| crystal | symmetry | method | result |
|---|---|---|---|
| trigonal MgUI₆ | P3̄1m | r2SCAN+rVV10 | electron mass (in the ab plane) 10 m_e; electron mass (along c) 20 m_e |
| triclinic C₆H₇AuN₄ | P1̄ | r2SCAN+rVV10 | electron mass (at 24° from [01−1]) 1.9 m_e; electron mass (at 16° from [111]) 2.9 m_e; electron mass (at 12° from a) 6.8 m_e |
| hexagonal W₃MoSe₄S₄ | P6̄m2 | r2SCAN+rVV10 | electron mass (in the ab plane) 0.43 m_e |
| monoclinic CsVO₂(SeO₃) | P2₁ | r²SCAN | electron mass (at 19° from the normal to the bc plane) 15 m_e; electron mass (along b) 22 m_e; electron mass (at 19° from c) 32 m_e |
| C8H8N2O | P-1 | r2SCAN+rVV10 | electron mass (at 23° from the normal to the ac plane) 1.4 m_e; electron mass (at 21° from the normal to the bc plane) 3.2 m_e; electron mass (at 13° from c) 7.9 m_e |
| Li4TlSbO6 | C2/m | r²SCAN | electron mass (at 2° from [101]) 0.28 m_e; electron mass (at 3° from [10−1]) 0.40 m_e; electron mass (along b) 0.46 m_e |
| monoclinic Sr₂PtTeO₆ | C2/m | r²SCAN | electron mass (along b) 1.4 m_e; electron mass (along c) 2.2 m_e; electron mass (normal to the bc plane) 19 m_e |
| SrTiF6 | R-3 | r²SCAN | electron mass (in the ab plane) 21 m_e; electron mass (along c) 16 m_e |
| monoclinic NaMgMnCl₆ | C2/c | r2SCAN+U | electron mass (along b) 4.4 m_e; electron mass (at 10° from [101]) 17 m_e |
| rhombohedral Li₃Y₃NpTe₈ | R3̄m | r2SCAN+rVV10 | electron mass (in the ab plane) 3.1 m_e; electron mass (along c) 26 m_e |
| Li4TcH6 | C2/c | r²SCAN | electron mass (at 20° from the normal to the ab plane) 1.7 m_e; electron mass (along b) 4.3 m_e; electron mass (at 14° from [10−1]) 5.3 m_e |
| monoclinic yttrium disulfide (YS₂) | P2₁/c | r²SCAN | electron mass (along c) 0.33 m_e; electron mass (along b) 0.35 m_e; electron mass (along a) 0.59 m_e |
| CsMgSbS3 | P21/m | r2SCAN+rVV10 | electron mass (along b) 0.20 m_e; electron mass (along a) 2.8 m_e |
| monoclinic C₄HF₃N₂O | P2₁/c | r2SCAN+rVV10 | electron mass (along b) 1.4 m_e |
| PbAuF5 | C2/c | r2SCAN+rVV10 | electron mass (at 11° from [101]) 0.84 m_e; electron mass (along b) 1.1 m_e; electron mass (at 19° from [10−1]) 12 m_e |
| monoclinic Ca₆AsN₂Br₃ | C2/m | r²SCAN | electron mass (at 9° from [10−1]) 0.60 m_e; electron mass (at 4° from [101]) 0.68 m_e; electron mass (along b) 0.73 m_e |
| trigonal WMo₃Se₂S₆ | P3m1 | r2SCAN+rVV10 | electron mass (in the ab plane) 0.45 m_e |
| monoclinic Rb₃Sm₂AcTe₆ | C2/m | r2SCAN+rVV10 | electron mass (along b) 0.44 m_e; electron mass (at 6° from a) 0.46 m_e; electron mass (at 6° from the normal to the ab plane) 0.71 m_e |
| monoclinic manganese tetrachloride (MnCl₄) | P2/c | r2SCAN+U+rVV10 | electron mass (along [10−1]) 2.0 m_e; electron mass (along [101]) 5.2 m_e; electron mass (along b) 11 m_e |
| CaLaPuN3 | P21/m | r²SCAN | electron mass (along c) 0.71 m_e; electron mass (along a) 1.4 m_e; electron mass (along b) 1.4 m_e |
| CsAuSnSe3 | C2/m | r2SCAN+rVV10 | electron mass (along b) 0.24 m_e; electron mass (at 3° from a) 0.52 m_e; electron mass (at 3° from the normal to the ab plane) 2.5 m_e |
| monoclinic C₁₀H₁₀F₄N₃NbO | Cc | r2SCAN+rVV10 | electron mass (along b) 2.6 m_e; electron mass (at 7° from the normal to the ab plane) 36 m_e |
| calcium ferrite-type CaAl₂O₄ | Pnma | r²SCAN | electron mass (along b) 0.47 m_e; electron mass (along c) 1.4 m_e; electron mass (along a) 2.2 m_e |
| monoclinic Sr₃PdIrO₆ | C2/c | r²SCAN | electron mass (at 25° from [10−1]) 14 m_e; electron mass (along b) 28 m_e; electron mass (at 6° from [101]) 31 m_e |